formula	theory	calculated direct band gap [eV]
zinc-blende copper(I) fluoride	DFT-HSE06	0.49